First-principles data

With r2SCAN+rVV10, we obtain for C₈H₅KO₄ in Pca2₁, #29 an elastic constant C11 of 23.0 GPa, an elastic constant C12 of 13.0 GPa, an elastic constant C13 of 15.0 GPa, an elastic constant C22 of 20.3 GPa, an elastic constant C23 of 10.0 GPa and an elastic constant C33 of 22.3 GPa. With r2SCAN+rVV10, we obtain for C₉H₁₀AgNO₃ in P2₁, #4 an effective electron mass at 22° to the a direction of 3.9 mₑ, an effective electron mass in the b direction of 4.7 mₑ and an electron effective mass m_e* at 11° to [101] of 5.5 mₑ. With HSE, we obtain for kesterite-type Cu₂ZnGeTe₄ (ε_[001] = +1.5%, uniaxial) a theoretical band-gap energy of 0.54 eV. Calculations on ilmenite-type ZnSiO3 in R-3 (+3.6% uniaxial strain along [0001], other dimensions held) with SOGGA yield an electron effective mass of 0.32 mₑ. Calculations on CsRbSrI₄ in I4mm, #107 with r2SCAN shifted to the HSE06 gap + SOC yield a lowest photon energy with direct absorption coefficient α_dir ≥ 1 μm⁻¹ of 4.50 eV, a theoretical absorption onset energy minus bandgap of 0.08 eV, a lowest photon energy with direct absorption coefficient α_dir ≥ 10 μm⁻¹ of 5.13 eV, a coefficient of direct absorption for 589 nm light of 0.00 per μm and a theoretical maximum power conversion efficiency of a 0.5 μm thick solar cell from direct absorption of 0.0 %. With r2SCAN+rVV10, we obtain for a neutral Sb vacancy (V_Sb) in CdAl₄Sb₄S in R3m, #160 (Wyckoff position 3a at (0, 0, 0.95), Sb-rich limit) (remark: ends as Cd on Sb's site beside a vacancy of Cd) an unrelaxed formation energy E_f of 4.36 eV and a ΔM_tot of 1 Bohr magnetons. Calculations on YSc2GaO in P4/mmm with r²SCAN yield a 4d orbital population per Y atom (occupied states) of 2.2, an occupied Y 4d band center relative to the Fermi level of -2.60 eV, a 3d orbital population per Sc atom (occupied states) of 1.8, an occupied Sc 3d band center relative to the Fermi level of -2.07 eV, a 4s orbital population per Ga atom (occupied states) of 1.2 and an occupied Ga 4s band center relative to the Fermi level of -6.76 eV. With rVV10, we obtain for C8H9NOS in P-1 (at 4.5 GPa) (remark: doubtful) an electron effective mass of 3.05 mₑ.